Calculations on tetragonal ThOSe (P4/nmm) with r²SCAN yield an electron polaron coupling constant α of 1.24, an e⁻ polaron binding energy of 53 meV, a polaronic electron mass of 0.64 m_0, a hole Fröhlich parameter αh of 1.17, a binding energy of the hole polaron of 50 meV and a polaron effective mass mp* (holes) of 0.59 m_0. With r²SCAN+rVV10 and r²SCAN, we obtain for triclinic PdO₂F₂ (P-1) an electron polaron coupling constant α of 1.55, an e⁻ polaron binding energy of 92 meV, a polaronic electron mass of 3.1 m_0, a hole Fröhlich parameter αh of 2.17, a binding energy of the hole polaron of 131 meV and a polaron effective mass mp* (holes) of 6.6 m_0. With r²SCAN, we obtain for trigonal Li₂BaMgP₂O₈ (P-3) an electron polaron coupling constant α of 2.55, an e⁻ polaron binding energy of 169 meV, a polaronic electron mass of 0.82 m_0 and an effective LO phonon energy ħω_LO of 64 meV. Calculations on BiAlBr6 (P-1) with r²SCAN+rVV10 and r²SCAN yield an electron polaron coupling constant α of 3.88, an e⁻ polaron binding energy of 68 meV and an effective LO phonon energy ħω_LO of 17 meV. Calculations on K4CdAs2 (R-3m) with r²SCAN+rVV10 and r²SCAN yield an electron polaron coupling constant α of 1.17, an e⁻ polaron binding energy of 21 meV, a polaronic electron mass of 0.31 m_0, a hole Fröhlich parameter αh of 3.67, a binding energy of the hole polaron of 67 meV and an effective LO phonon energy ħω_LO of 17 meV. Calculations on orthorhombic WO₂Cl₂ (Pmc2₁) with r²SCAN+rVV10 and r²SCAN yield an electron polaron coupling constant α of 1.85, an e⁻ polaron binding energy of 118 meV, a hole Fröhlich parameter αh of 2.88, a binding energy of the hole polaron of 193 meV, a polaron effective mass mp* (holes) of 4.4 m_0 and an effective LO phonon energy ħω_LO of 64 meV. Calculations on monoclinic AgGeSbO₅ (C2/c) with r²SCAN yield an electron polaron coupling constant α of 1.49, an e⁻ polaron binding energy of 81 meV, a polaronic electron mass of 0.41 m_0, a hole Fröhlich parameter αh of 5.82 and an effective LO phonon energy ħω_LO of 54 meV. With r²SCAN, we obtain for beta-VO₅P an electron polaron coupling constant α of 4.55, a hole Fröhlich parameter αh of 3.33, a binding energy of the hole polaron of 320 meV and an effective LO phonon energy ħω_LO of 92 meV. With r²SCAN, we obtain for hexagonal CuY₃GeS₇ (P6₃) an electron polaron coupling constant α of 1.32, an e⁻ polaron binding energy of 46 meV, a polaronic electron mass of 0.92 m_0, a hole Fröhlich parameter αh of 1.66, a binding energy of the hole polaron of 57 meV and a polaron effective mass mp* (holes) of 1.5 m_0. With r²SCAN+rVV10 and r²SCAN, we obtain for CH3NH3AsO2·H2O (P21) an electron polaron coupling constant α of 4.95, an e⁻ polaron binding energy of 299 meV, a hole Fröhlich parameter αh of 5.67 and an effective LO phonon energy ħω_LO of 58 meV. Calculations on cubic SnMg₆O₈ (Fm-3m) with r²SCAN yield an electron polaron coupling constant α of 1.73, an e⁻ polaron binding energy of 146 meV, a polaronic electron mass of 0.51 m_0, a hole Fröhlich parameter αh of 5.02, a binding energy of the hole polaron of 445 meV and an effective LO phonon energy ħω_LO of 82 meV. With r²SCAN, we obtain for tetragonal ZnLa₂BaS₅ (I4/mcm) an electron polaron coupling constant α of 1.77, an e⁻ polaron binding energy of 57 meV, a polaronic electron mass of 0.77 m_0 and an effective LO phonon energy ħω_LO of 32 meV. With r²SCAN, we obtain for LaMoN3 (R3c) an electron polaron coupling constant α of 1.04, an e⁻ polaron binding energy of 72 meV, a polaronic electron mass of 1.1 m_0, a hole Fröhlich parameter αh of 1.16, a binding energy of the hole polaron of 79 meV and a polaron effective mass mp* (holes) of 1.6 m_0. With r²SCAN, we obtain for hexagonal SrSb₂O₆ (P6₃/mcm) an electron polaron coupling constant α of 2.03, an e⁻ polaron binding energy of 120 meV, a polaronic electron mass of 0.64 m_0, a hole Fröhlich parameter αh of 4.44, a binding energy of the hole polaron of 278 meV and an effective LO phonon energy ħω_LO of 58 meV. Calculations on pyrite PtN₂ with r²SCAN yield an electron polaron coupling constant α of 0.057, an e⁻ polaron binding energy of 3.3 meV, a hole Fröhlich parameter αh of 0.039, a binding energy of the hole polaron of 2.3 meV and a polaron effective mass mp* (holes) of 0.36 m_0. With r²SCAN, we obtain for cubic Sc₂CdS₄ (Fd-3m) an electron polaron coupling constant α of 0.874, an e⁻ polaron binding energy of 37 meV, a polaronic electron mass of 0.36 m_0, a hole Fröhlich parameter αh of 1.45, a binding energy of the hole polaron of 63 meV and a polaron effective mass mp* (holes) of 1.2 m_0.